First-principles data

Calculations on Li on Zn's site in Zn2OS (I-42d) with r2SCAN with HSE06 band edges (remark: further charges may be stable) yield an emission width at 300 K (electron capture at charge 0) of 0.47 eV.